Computed values

| Compound | Space group | Method | Unscreened plasma energy of the conduction electrons [eV] | Minimum principal-axis bare plasma energy ħω_p,min [eV] | Lowest plasmon energy ħω_pl [eV] | Absorptance averaged over the solar spectrum in the opaque limit [%] | VLT (10 nm film) [%] | Spectral width of the indefinite-permittivity range [eV] |
|---|---|---|---|---|---|---|---|---|
| trigonal ZrTaC | P3m1, No. 156 | DFT (r2SCAN) | 3.67 | 3.54 | 18.45 | 49 | 26 | 0.00 |